{"formula": "monoclinic niobium dioxide chloride", "sg": "P2₁/m", "xc": "r2SCAN+D4", "unit cell volume [Å³]": 147.8, "number of atoms in the cell": 8}
{"formula": "cubic In-La-Y compound In₄LaY", "sg": "F4̄3m", "xc": "PET-OMAD-S (machine-learned potential)", "unit cell volume [Å³]": 607.3, "number of atoms in the cell": 24}